## SrRhGa4 [Pmma]
r2SCAN meta-GGA results
temperature coefficient of resistance (TCR) at 300 K: 0.35 % per K
volume resistivity at 77 K: 6.3 uOhm cm
lowest 8 nm nanowire resistivity among the three axes at 300 K: 39 uOhm cm
current-weighted average electron MFP ⟨ℓ⟩ at 300 K: 7.2 nm
Drude lifetime τ_D at T = 300 K: 9.3 fs
electronic thermal conductivity LσT at 300 K (Wiedemann–Franz): 22 W m⁻¹ K⁻¹

## tetragonal Ba2IrAuGe [P4/nmm, no. 129]
HSE06 hybrid DFT results
calculated E_gap: 0.00 eV

## rhombohedral ordered K0.5Na0.5SnCl3 [R3, no. 146]
GGA-PBEsol results
total (electronic + ionic) dielectric constant: 17.9

## K6OSe2 [P-3m1], +4.5% shear strain between [1-100] and [0001]
TASK results
optical absorption threshold at 10 per micron: 5.460 eV
reflectance at 589 nm: 6.350 %
index of refraction at 589 nm: 1.674
k at 589 nm: 0.000
index of refraction at 193 nm: 2.340
k at 193 nm: 0.349

## tetragonal Pd2ZrAl [P4/mmm, no. 123]
r2SCAN meta-GGA results
volume-normalized absorption cross section of a small nanosphere in water (400–700 nm): 25 μm²/μm³
volume-normalized absorption cross section of a small nanosphere in water (700–1350 nm): 5.1 μm²/μm³

## rhombohedral GaAuBi2 [R3m, no. 160], at p = 6 GPa
r2SCAN meta-GGA results
volume change: -11.07 %

## tetragonal MoIr8 [I4/mmm, no. 139]
SevenNet-0 (machine-learned potential) results
remark: without LO-TO splitting
highest phonon wavenumber at q = 0 (without LO–TO splitting): 182 1/cm

## monoclinic C2H10AlB5N2O10 [Pc, no. 7]
r2SCAN+rVV10 results
2p orbital population per B atom (occupied states): 1.1
occupied B 2p band center relative to the valence band maximum: -4.68 eV
2p orbital population per C atom (occupied states): 2.9
occupied C 2p band center relative to the valence band maximum: -4.91 eV
2p orbital population per O atom (occupied states): 5.0
occupied O 2p band center relative to the valence band maximum: -2.74 eV

## tetragonal Nb5Si3 [I4/mcm, no. 140]
r2SCAN meta-GGA results
unscreened intraband plasma energy: 3.05 eV
unscreened plasma energy (minimum over polarisation directions): 2.90 eV
lowest-energy plasmon: 20.47 eV
solar-weighted absorptance of an optically thick sample: 41 %
visible transmittance T_vis at a film thickness of 10 nm: 20 %
hyperbolic bandwidth: 0.00 eV

## tetragonal PrSF [P4/nmm, no. 129], conduction electrons
HSE06 hybrid DFT results
maximum PF/τ at 300 K: 3.0 ×10¹⁰ W/(m K² s)
maximum PF/τ at 600 K: 8.5 ×10¹⁰ W/(m K² s)
maximum PF/τ at 900 K: 15 ×10¹⁰ W/(m K² s)

## NaFeI4 [I-4]
r2SCAN+U+rVV10 results
noncollinear stabilization energy with the crystal structure held fixed: 0.0 meV per magnetic atom
noncoplanar energy gain ΔE vs. the lowest collinear or coplanar spin arrangement: 0.0 meV per magnetic atom
ΔE = E(FM) − E(lowest order, noncollinear included): 8 meV per magnetic atom
μ₀M (noncollinearity allowed): 0.00 T
resultant moment per magnetic site with spin orientations relaxed: 0.00 μB

## orthorhombic Ca2RuO4 [Pbca, no. 61], neutral missing Ru atom, ruthenium chemical potential at its upper limit
r2SCAN meta-GGA results
formation energy of the unrelaxed defect: 6.49 eV

## orthorhombic Cu6Zn5Si [Cmmm, no. 65]
r2SCAN meta-GGA results
minimum Cu–Si interatomic distance: 2.47 Å
minimum Cu–Zn interatomic distance: 2.48 Å

## La2Cl5 [P21/m]
HSE06 hybrid DFT results
highest La on-site moment magnitude within atom-centered spheres: 0.17 μB

## Sr2NdCu2NbO8 [I4/mcm]
r2SCAN+U results
maximum atomic-sphere spin moment excluding 4f moments: 0.60 μB
mean spin splitting ⟨ΔE_s⟩ of the filled bands (topmost 1 eV): 0.002 eV
average spin splitting within 1 eV above the conduction band minimum: 0.00 eV
total energy of the lowest non-AM ordering minus that of the lowest AM ordering: 0.0 meV per magnetic atom

## hexagonal BaGa(BO3)F2 [P6_3/m, no. 176]
r2SCAN meta-GGA results
principal EFG component V_zz at the Ba site: -1.31 ×10²¹ V/m²
η_Q(Ba): 0.00
Ba quadrupolar coupling constant C_Q (absolute value): 7.49 MHz
highest pure quadrupole resonance frequency of barium: 3.74 MHz
principal EFG component V_zz at the Ga site: 5.87 ×10²¹ V/m²
η_Q(Ga): 0.00

## orthorhombic LaLuSe3 [Pnma, no. 62]
mBEEF results
volume: 27.6 A^3/atom

## tetragonal Rb2KOsO4 [I4/mmm, no. 139]
r2SCAN meta-GGA results
unsigned on-site spin magnetic moment (Os, w/ SOC): 0.32 μB

## rhombohedral V3Mn4Si [R-3m, no. 166]
PBEsol+DMFT results
largest local d moment surviving at long times in the paramagnet: 0.304 μB
max. instantaneous d moment: 1.897 μB

## tetragonal MoSi2(103)
r2SCAN meta-GGA results
surface energy σ: 2.42 J/m^2

## amorphous SnZnOx (Sn:Zn = 71:29)
r2SCAN meta-GGA results
remark: a learned potential made the glass
ε(0): 14.532

## monoclinic PbTiO3 [C2/m, no. 12]
r2SCAN+rVV10 results
2p orbital population per O atom (occupied states): 4.9
occupied O 2p band center relative to the valence band maximum: -2.56 eV

## orthorhombic TeO2 [Fdd2, no. 43], missing O atom
r2SCAN with HSE06 band edges results
remark: further charges may be stable
N_unpaired (q = +2): 0.00
N_unpaired (q = +1): 1
N_unpaired (q = 0): 0.00

## orthorhombic Cs3Bi5Cu2S10 [Pnnm, no. 58]
r2SCAN+rVV10 results
modulus of rigidity: 19.8 GPa
E: 50.0 GPa
Poisson's ratio (μ): 0.26
ρ_calc: 5.74 g/cm^3
bulk modulus: 33.9 GPa
universal anisotropic index: 0.45